Ga2TiZr6 [P-62m, no. 189]; r²SCAN; reflectance (λ = 450 nm) 49 %; reflectance (λ = 550 nm) 56 %; reflectance (λ = 633 nm) 58 %; reflectance (λ = 650 nm) 59 %
GaMnCuO4 [P4122, no. 91]; r²SCAN+U; average Bader volume per Cu atom 12.3 Å3; average Bader volume per Mn atom 7.0 Å3; average Bader volume per Ga atom 7.1 Å3; average Bader volume per O atom 11.4 Å3